Calculated properties

Calculations on the strontium silver arsenide Sr2AgAs (Fm-3m, cubic) with DFT (PBEsol) yield a volume of the unit cell of 431.1 Å³ and a number of atoms in the cell of 16. With r2SCAN meta-GGA, we obtain for the Sc-Au compound Sc2Au (Pnma, orthorhombic) a unit cell volume (Z = 4) of 255.1 Å³. With HSE06 hybrid DFT, we obtain for CaCO3 (R32, rhombohedral) a cell volume V (hexagonal axes) of 189.2 Å³ and a number of formula units Z of 3. Calculations on the lanthanum scandium indium oxide La2ScInO6 (C2/m, monoclinic) with SevenNet-l3i5 (machine-learned potential) yield a volume of the unit cell of 281.5 Å³ and a number of atoms in the cell of 20. Calculations on the strontium yttrium copper selenide SrYCuSe3 (Cmcm, orthorhombic) with r2SCAN meta-GGA yield a unit cell volume (24 atoms) of 588.2 Å³ and a volume per atom of 24.51 Å³. With r2SCAN meta-GGA, we obtain for the platinum zinc silicide PtZnSi (P4/nmm, tetragonal) a cell volume (Z = 2) of 98.70 Å³. With PET-OMat-S (machine-learned potential), we obtain for Ca3P2O8 (Cmce, orthorhombic) a cell volume V of 679.7 Å³ and a number of formula units Z of 4. With r2SCAN meta-GGA, we obtain for BiSc3(BO3)4 (R-3) a volume of the unit cell (hexagonal axes) of 642.0 Å³ and a number of atoms in the cell of 60.